DFT results

When Ga1 H5 K2 in P4/mmm is calculated with N12, the elastic Debye temperature is 368.8 K.
We ran r²SCAN on Ni1 Pd2 Ta1 in I4/mmm and found that its elastic Debye temperature is 374.5 K.